Reported measurements

Q: What Sommerfeld coefficient has been measured for PrAg2In (Heusler, approximate, apparent heavy-fermion value, earlier lower-quality samples)?
A: 6480 mJ/(mol K²).

Q: What Sommerfeld coefficient has been measured for MgB2 (normal state, from fields 0-9 T)?
A: 2.601 mJ/(mol K²).